r²SCAN gives tetragonal CuZnV₃ in I4mm a volume of 13.0 A^3/atom.